Q: What does DFT-r2SCAN give for Zr₆AlSn intermetallic (P4/mmm)?
A: The ε_2^inter(3 eV) is 15 and the ε_2^inter(5 eV) is 7.0.